GGA-PBEsol predicts that CoFeGd [Imma] has a ρph(300 K) along the most conductive axis of 32.55 uOhm cm, a mean current spin polarization ⟨P⟩ (e-ph scattering only) of -57 %, a magnitude of the mean phonon-limited current spin polarization of 57 % and a phonon-limited current spin polarization P, maximized over direction of 68 %.